Calculated properties

1. Hf₂Na₂O₅ (space group #12): MACE-MPA-0 (machine-learned potential) bulk modulus K 47 GPa
2. Lu₂O₅Ti (space group #40): r2SCAN meta-GGA bulk modulus K 143 GPa
3. BaGa₆Zn₂ (space group #123): r2SCAN meta-GGA bulk modulus K 56 GPa
4. AuCa₂Sn₂ (space group #12): r2SCAN meta-GGA bulk modulus K 55 GPa
5. Br₄HgInPbTl (space group #8): r2SCAN meta-GGA bulk modulus K 17 GPa
6. CuLa₂O₆Pt (space group #12): r2SCAN meta-GGA bulk modulus K 152 GPa
7. Ga₃GdPd₂ (space group #191): SevenNet-l3i5 (machine-learned potential) bulk modulus K 114 GPa
8. In2Ga2BSb5 (space group R3m): PET-OMAD-S (machine-learned potential) bulk modulus K 49 GPa
9. Li₄Mn₃O₁₆P₄V (space group #6): r²SCAN+U bulk modulus K 93 GPa
10. Dy₃Ga₂Mn₃Si (space group #189): r2SCAN meta-GGA bulk modulus K 78 GPa
11. KMo5O13 (space group P21): r²SCAN+U bulk modulus K 118 GPa
12. MgO₅Zn₄ (space group #82): DFT (PBEsol) bulk modulus K 139 GPa
13. BaLaS2 (space group P63/mmc): r²SCAN+rVV10 bulk modulus K 63 GPa
14. GeV₈W (space group #166): r2SCAN meta-GGA bulk modulus K 163 GPa
15. AsSeS (space group P21/c): r²SCAN+D4 bulk modulus K 15 GPa
16. Mn₃Nb₂Ru (space group #194): r2SCAN meta-GGA bulk modulus K 158 GPa
17. Ag₂Se₄SiZn (space group #82): r2SCAN meta-GGA bulk modulus K 57 GPa
18. Ta2WRh (space group Fm-3m): vdW-DF-cx bulk modulus K 263 GPa
19. BSc₅Se₄ (space group #166): r²SCAN+rVV10 bulk modulus K 86 GPa
20. CuZn (space group #59): HSE06 hybrid DFT (remark: doubtful: it relaxed to a cell whose proportions differ from the given one's by over 8%) bulk modulus K 106 GPa; vs experiment: CuZn (Pm-3m): bulk modulus 116.1 GPa (298 K, adiabatic, from single-crystal elastic constants, ultrasonic)
21. BaCaCu4In2 (space group Pmm2): SevenNet-l3i5 (machine-learned potential) bulk modulus K 43 GPa
22. hexagonal neodymium hydroxide: r2SCAN meta-GGA bulk modulus K 72 GPa
23. Ca₅O₁₃V₃ (space group #174): r²SCAN+U bulk modulus K 69 GPa
24. AgNbO₇Se₂ (space group #63): r²SCAN+rVV10 bulk modulus K 52 GPa